First-principles data

Within r2SCAN meta-GGA, rhombohedral Mn<sub>3</sub>Ti<sub>2</sub>Si (space group R-3m) is found to have an electronic DOS g(E<sub>F</sub>) of 0.58 per eV per atom.